With HSE06 hybrid DFT, we obtain for monoclinic AcLi2Te4Y in P2/m, No. 10 a calculated band gap of 1.67 eV. Calculations on orthorhombic La3O7Ta in C2221, No. 20 with DD-PBE0 yield a calculated band gap of 5.68 eV. Experiment gives La3O7Ta (orthorhombic weberite, Cmcm) a band gap of 4.6 eV. With HSE06 hybrid DFT, we obtain for hexagonal IO6PbRb in P6322, No. 182 a calculated band gap of 3.05 eV. Calculations on monoclinic Ba2HIO6 in Cm, No. 8 with r2SCAN meta-GGA yield a calculated band gap of 3.07 eV. Calculations on tetragonal AgInTe4Zn2 in I-42m, No. 121 with GW (G0W0 from r2SCAN) yield a calculated band gap of 1.65 eV. Calculations on cubic CoCrMn2 in Fm-3m, No. 225 with vdW-DF-C09 (remark: doubtful) yield a calculated band gap of 0.00 eV. With r2SCAN meta-GGA, we obtain for rock-salt PbTe a calculated band gap of 1.09 eV. As measured, it has a band gap of 0.31 eV (direct). Calculations on rhombohedral CsO3Ta in R-3, No. 148 with HSE06 hybrid DFT yield a calculated band gap of 5.71 eV.